DFT results

Cm₃SiS₆Cl (P2₁, no. 4) | r²SCAN | total magnetization: 0.00 μB per formula unit
EuAl₂CmO₆ (Imm2, no. 44) | r²SCAN | total magnetization: 13 μB per formula unit | net magnetization: 1.45 T | spin polarization P at the Fermi energy: 100 %
MgCm₂VO₆ (C2/m, no. 12) | r2SCAN+U | total magnetization: 1 μB per formula unit | net magnetization: 0.10 T